DFT results

Calculations on the zirconium titanium beryllium nitride ZrTi5Be2N2 (space group Amm2, No. 38) with r²SCAN yield a total spin moment per formula unit of 0.00 μB.